- BeZn2S3 (space group P3m1), at 1 GPa: r²SCAN (remark: without LO-TO splitting) highest optical phonon frequency at Γ 595 cm-1
- Rh2BiAsS2 (space group P21): PET-OMat-S (machine-learned potential) (remark: without LO-TO splitting) highest optical phonon frequency at Γ 339 cm-1
- SiN2 (space group Pa-3), ε_[111] = +2%, uniaxial: GGA-PBEsol (remark: without LO-TO splitting) highest optical phonon frequency at Γ 1012 cm-1
- PdO2 (space group Pnnm): r²SCAN (remark: without LO-TO splitting) highest optical phonon frequency at Γ 677 cm-1
- CsKBr2 (space group R-3m), under an applied pressure of 2 GPa: HSE06 (remark: without LO-TO splitting) highest optical phonon frequency at Γ 135 cm-1
- Al2S2IBr (space group Cm), [010]–[100] shear strain: +2.4%: r2SCAN+D3(BJ) (remark: without LO-TO splitting) highest optical phonon frequency at Γ 493 cm-1
- C7H7ClO4 (space group P-1), under an applied pressure of 0.5 GPa: PET-MAD-S 1.6+D3(BJ) (machine-learned potential) (remark: without LO-TO splitting) highest optical phonon frequency at Γ 3600 cm-1
- CuAu-type InGaAs2: r²SCAN (remark: without LO-TO splitting) highest optical phonon frequency at Γ 243 cm-1